Computed values

Calculations on Sr4Fe3InO12 (Im-3m) with r2SCAN+U yield an electrons per atom (filled shells, Fe 3d) of 5.6, a band centre from the Fermi level (filled shells, Fe 3d) of -5.89 eV, an electrons per atom (filled shells, In 5s) of 0.4, a band centre from the Fermi level (filled shells, In 5s) of -6.48 eV, an electrons per atom (filled shells, In 5p) of 0.7 and a band centre from the Fermi level (filled shells, In 5p) of -4.14 eV.
With r2SCAN+rVV10, we obtain for C₆H₁₂N₂S₄ (C2/m) an electrons per atom (filled shells, S 3p) of 3.8 and a band centre from the valence band top (filled shells, S 3p) of -3.37 eV.
With r2SCAN, we obtain for BaLa₂Ni (R-3m) an electrons per atom (filled shells, Ba 5p) of 6.0, a band centre from the Fermi level (filled shells, Ba 5p) of -14.52 eV, an electrons per atom (filled shells, La 5d) of 2.3, a band centre from the Fermi level (filled shells, La 5d) of -1.60 eV, an electrons per atom (filled shells, La 4f) of 0.1 and a band centre from the Fermi level (filled shells, La 4f) of -1.68 eV.
Calculations on Ga₅Sn₂ (C2/m) with r2SCAN yield an electrons per atom (filled shells, Sn 5p) of 2.2 and a band centre from the Fermi level (filled shells, Sn 5p) of -3.16 eV.
Calculations on TlAg2CdCl8 (P2/m) with r2SCAN+rVV10 yield an electrons per atom (filled shells, Tl 6s) of 1.1, a band centre from the valence band top (filled shells, Tl 6s) of -6.70 eV, an electrons per atom (filled shells, Tl 6p) of 1.3, an electrons per atom (filled shells, Ag 4d) of 9.7, a band centre from the valence band top (filled shells, Ag 4d) of -2.58 eV and an electrons per atom (filled shells, Cd 4d) of 10.
Calculations on NiPd₂Zn₉ (P-1) with r2SCAN yield an electrons per atom (filled shells, Ni 3d) of 9.1, a band centre from the Fermi level (filled shells, Ni 3d) of -1.61 eV, an electrons per atom (filled shells, Pd 4d) of 9.6, a band centre from the Fermi level (filled shells, Pd 4d) of -3.43 eV, an electrons per atom (filled shells, Zn 3d) of 10 and a band centre from the Fermi level (filled shells, Zn 3d) of -7.79 eV.
Calculations on MnTi₃Se₆ (R-3) with r2SCAN yield an electrons per atom (filled shells, Mn 3d) of 5.4, a band centre from the Fermi level (filled shells, Mn 3d) of -3.51 eV, an electrons per atom (filled shells, Ti 3d) of 2.7, a band centre from the Fermi level (filled shells, Ti 3d) of -2.84 eV, an electrons per atom (filled shells, Se 4p) of 4.6 and a band centre from the Fermi level (filled shells, Se 4p) of -3.58 eV.
Calculations on Sc₂Zn₂Ga (Cmmm) with r2SCAN yield an electrons per atom (filled shells, Sc 3d) of 2.1, a band centre from the Fermi level (filled shells, Sc 3d) of -1.65 eV, an electrons per atom (filled shells, Zn 3d) of 9.9, a band centre from the Fermi level (filled shells, Zn 3d) of -7.46 eV, an electrons per atom (filled shells, Ga 4s) of 1.3 and a band centre from the Fermi level (filled shells, Ga 4s) of -6.47 eV.
Calculations on La₂Au₄SnBi (P-3m1) with r2SCAN yield an electrons per atom (filled shells, Bi 6p) of 3.6 and a band centre from the Fermi level (filled shells, Bi 6p) of -2.74 eV.
With r2SCAN+rVV10, we obtain for C₁₅H₁₆N₄O₂ (Cc) an electrons per atom (filled shells, C 2p) of 2.7, a band centre from the valence band top (filled shells, C 2p) of -4.68 eV, an electrons per atom (filled shells, H 1s) of 0.7, a band centre from the valence band top (filled shells, H 1s) of -5.34 eV, an electrons per atom (filled shells, O 2p) of 4.7 and a band centre from the valence band top (filled shells, O 2p) of -2.43 eV.
Calculations on Sc₂PtGe₂ (P4/mbm) with r2SCAN yield an electrons per atom (filled shells, Ge 4p) of 3.1 and a band centre from the Fermi level (filled shells, Ge 4p) of -3.79 eV.
With r2SCAN, we obtain for Ti₃Ir₂Zn₃ (P-62m) an electrons per atom (filled shells, Ti 3d) of 3.0, a band centre from the Fermi level (filled shells, Ti 3d) of -2.25 eV, an electrons per atom (filled shells, Ir 5d) of 8.0, a band centre from the Fermi level (filled shells, Ir 5d) of -3.58 eV, an electrons per atom (filled shells, Zn 3d) of 10 and a band centre from the Fermi level (filled shells, Zn 3d) of -7.32 eV.
With r2SCAN+rVV10, we obtain for Tl₄U₃PuSe₈ (R-3m) an electrons per atom (filled shells, Pu 6d) of 2.0, an electrons per atom (filled shells, Pu 5f) of 5.4, a band centre from the Fermi level (filled shells, Pu 5f) of -1.17 eV, an electrons per atom (filled shells, Se 4p) of 4.4 and a band centre from the Fermi level (filled shells, Se 4p) of -3.56 eV.
Calculations on PrAgSn (P6₃mc) with r2SCAN yield an electrons per atom (filled shells, Sn 5p) of 3.2 and a band centre from the Fermi level (filled shells, Sn 5p) of -2.21 eV.
Calculations on dicesium uranyl tetrachloride (C2/m) with r2SCAN+rVV10 yield an electrons per atom (filled shells, Cs 5p) of 6.0, a band centre from the valence band top (filled shells, Cs 5p) of -5.79 eV, an electrons per atom (filled shells, U 6d) of 1.8, a band centre from the valence band top (filled shells, U 6d) of -2.64 eV, an electrons per atom (filled shells, U 5f) of 2.7 and a band centre from the valence band top (filled shells, U 5f) of -1.58 eV.
With r2SCAN, we obtain for HfNbAs2Te2 (Imm2) an electrons per atom (filled shells, As 4p) of 3.5, a band centre from the Fermi level (filled shells, As 4p) of -3.67 eV, an electrons per atom (filled shells, Te 5s) of 1.7, a band centre from the Fermi level (filled shells, Te 5s) of -11.99 eV, an electrons per atom (filled shells, Te 5p) of 4.2 and a band centre from the Fermi level (filled shells, Te 5p) of -3.65 eV.